{"formula": "Ag2NCl3", "sg": "C2/m", "xc": "r2SCAN+rVV10 shifted to the HSE06 gap", "optical absorption edge at 10 μm⁻¹ (direct transitions only) [eV]": 0.71, "absorption coefficient at 589 nm from direct transitions [per μm]": 29, "ideal solar cell efficiency for a 0.5 μm thick absorber with direct absorption only [%]": 10.9}
{"formula": "CsCl-type rubidium iodide", "sg": "Pm-3m", "xc": "r2SCAN shifted to the HSE06 gap + spin-orbit coupling", "optical absorption edge at 10 μm⁻¹ (direct transitions only) [eV]": 5.34, "absorption coefficient at 589 nm from direct transitions [per μm]": 0.00, "ideal solar cell efficiency for a 0.5 μm thick absorber with direct absorption only [%]": 0.0}
{"formula": "Cs2LiFe(CN)6", "sg": "Fm-3m", "xc": "r2SCAN shifted to the HSE06 gap", "optical absorption edge at 10 μm⁻¹ (direct transitions only) [eV]": 3.23, "absorption coefficient at 589 nm from direct transitions [per μm]": 0.00, "ideal solar cell efficiency for a 0.5 μm thick absorber with direct absorption only [%]": 1.3}
{"formula": "Na5OsO6", "sg": "C2/m", "xc": "r2SCAN shifted to the HSE06 gap", "optical absorption edge at 10 μm⁻¹ (direct transitions only) [eV]": 1.50, "ideal solar cell efficiency for a 0.5 μm thick absorber with direct absorption only [%]": 23.4}
{"formula": "Y3CuSe6", "sg": "P2_1/m", "xc": "r2SCAN shifted to the HSE06 gap", "optical absorption edge at 10 μm⁻¹ (direct transitions only) [eV]": 1.74, "ideal solar cell efficiency for a 0.5 μm thick absorber with direct absorption only [%]": 29.2}
{"formula": "Fr2NaSbBr6", "sg": "Fm-3m", "xc": "r2SCAN+rVV10 shifted to the HSE06 gap", "optical absorption edge at 10 μm⁻¹ (direct transitions only) [eV]": 3.53, "absorption coefficient at 589 nm from direct transitions [per μm]": 0.00, "ideal solar cell efficiency for a 0.5 μm thick absorber with direct absorption only [%]": 1.5}
{"formula": "Cs2LiCeI6", "sg": "Fm-3m", "xc": "r2SCAN+U shifted to the HSE06 gap", "optical absorption edge at 10 μm⁻¹ (direct transitions only) [eV]": 5.81, "absorption coefficient at 589 nm from direct transitions [per μm]": 0.00, "ideal solar cell efficiency for a 0.5 μm thick absorber with direct absorption only [%]": 0.0}
{"formula": "Na6FeBr2Cl6", "sg": "Fm-3m", "xc": "r2SCAN+U+rVV10 shifted to the HSE06 gap", "optical absorption edge at 10 μm⁻¹ (direct transitions only) [eV]": 5.95, "absorption coefficient at 589 nm from direct transitions [per μm]": 0.00, "ideal solar cell efficiency for a 0.5 μm thick absorber with direct absorption only [%]": 0.0}
{"formula": "VF3", "sg": "I41/a", "xc": "r2SCAN+U shifted to the HSE06 gap", "optical absorption edge at 10 μm⁻¹ (direct transitions only) [eV]": 3.51, "absorption coefficient at 589 nm from direct transitions [per μm]": 0.00, "ideal solar cell efficiency for a 0.5 μm thick absorber with direct absorption only [%]": 2.4}
{"formula": "double perovskite LiBa2IO6", "xc": "r2SCAN shifted to the HSE06 gap", "optical absorption edge at 10 μm⁻¹ (direct transitions only) [eV]": 5.46, "absorption coefficient at 589 nm from direct transitions [per μm]": 0.00, "ideal solar cell efficiency for a 0.5 μm thick absorber with direct absorption only [%]": 0.0}
{"formula": "Cs6CdBr8", "sg": "Fm-3m", "xc": "r2SCAN+rVV10 shifted to the HSE06 gap", "optical absorption edge at 10 μm⁻¹ (direct transitions only) [eV]": 5.24, "absorption coefficient at 589 nm from direct transitions [per μm]": 0.00, "ideal solar cell efficiency for a 0.5 μm thick absorber with direct absorption only [%]": 0.0}
{"formula": "LiEu2(CN2)I3", "sg": "Fd-3m", "xc": "r2SCAN shifted to the HSE06 gap", "optical absorption edge at 10 μm⁻¹ (direct transitions only) [eV]": 3.79, "absorption coefficient at 589 nm from direct transitions [per μm]": 0.00, "ideal solar cell efficiency for a 0.5 μm thick absorber with direct absorption only [%]": 2.2}
{"formula": "Cs2RbCrCl6", "sg": "Fm-3m", "xc": "r2SCAN+U+rVV10 shifted to the HSE06 gap", "optical absorption edge at 10 μm⁻¹ (direct transitions only) [eV]": 4.92, "absorption coefficient at 589 nm from direct transitions [per μm]": 0.00, "ideal solar cell efficiency for a 0.5 μm thick absorber with direct absorption only [%]": 0.0}
{"formula": "Cs2RbVF6", "sg": "R-3m", "xc": "r2SCAN+U shifted to the HSE06 gap", "optical absorption edge at 10 μm⁻¹ (direct transitions only) [eV]": 7.62, "absorption coefficient at 589 nm from direct transitions [per μm]": 0.00, "ideal solar cell efficiency for a 0.5 μm thick absorber with direct absorption only [%]": 0.1}